Calculated properties

## monoclinic strontium peroxide (SrO2) in C2/c
HSE06+BSE results
EB of the lowest-lying direct exciton: 2.946 eV
first bright exciton energy EX: 4.609 eV

## tetragonal Mg4ZnO5 in I4/mmm, at 6 GPa
HSE06+BSE results
EB of the lowest-lying direct exciton: 0.462 eV
first bright exciton energy EX: 5.456 eV
n_BSE(589 nm): 1.859

## trigonal NaScW2O8 in P-3m1
HSE06+BSE results
EB of the lowest-lying direct exciton: 1.611 eV
first bright exciton energy EX: 4.303 eV
strong optical absorption onset E_onset at 10 μm⁻¹: 4.579 eV
power reflection coefficient at 589 nm: 10.06 %
refractive index at 589 nm: 1.929

## trigonal RbCdSbCl6 in P312, +2.4% biaxial strain in the (0001) plane
HSE06+BSE results
EB of the lowest-lying direct exciton: 0.958 eV
first bright exciton energy EX: 3.356 eV
n_BSE(589 nm): 2.060

## NbF5 in P4/n, at 6 GPa
HSE06+BSE results
EB of the lowest-lying direct exciton: 2.935 eV
first bright exciton energy EX: 5.234 eV
n_BSE(589 nm): 1.723

## cubic Cs2RbBiF6 in Fm-3m
HSE06+BSE results
EB of the lowest-lying direct exciton: 1.795 eV
first bright exciton energy EX: 4.429 eV
n_BSE(589 nm): 1.637

## trigonal FrLi3S2 in P-3m1, +2% biaxial strain in the (10-10) plane, other dimensions held
HSE06+BSE results
EB of the lowest-lying direct exciton: 0.956 eV
n_BSE(589 nm): 2.105

## trigonal SrBeSbH(11-20) slab in P3m1, 4.2 Å film
HSE06+BSE results
EB of the lowest-lying direct exciton: 1.172 eV
first bright exciton energy EX: 1.315 eV

## triclinic C6H12Bi2O8 in P-1
HSE06+BSE results
EB of the lowest-lying direct exciton: 1.968 eV

## BaSiTeO6 in P-6c2
HSE06+BSE results
EB of the lowest-lying direct exciton: 1.157 eV
n_BSE(589 nm): 1.892

## monoclinic C5H8F4N2O in C2/c
HSE06+BSE results
EB of the lowest-lying direct exciton: 3.219 eV
n_BSE(589 nm): 1.614

## tetragonal lanthanum vanadate (LaVO4) in I4_1/a, on the lattice of LaTaO4
HSE06+BSE results
remark: doubtful
EB of the lowest-lying direct exciton: 1.238 eV
first bright exciton energy EX: 3.824 eV
n_BSE(589 nm): 2.255